Calculated properties

At the DFT (PBEsol) level, BaGaGeSb3 (P21/m, #11) (remark: doubtful: it relaxed to a cell whose proportions differ from the given one's by over 8%) shows a conventional cell volume of 356.1 Å³ and a number of atoms in the cell of 12.
At the r2SCAN meta-GGA level, CaZnHf2O6 (R-3, #148) shows a unit-cell volume (hexagonal axes) of 750.0 Å³ and a number of formula units Z of 6.
According to r2SCAN meta-GGA, Mg3AuAg2 (P4/mmm, #123) has a cell volume V of 107.0 Å³ and a number of formula units Z of 1.
At the DFT (PBEsol) level, Hf2TiN3 (I4/mmm) shows a unit-cell volume (12 atoms) of 130.0 Å³.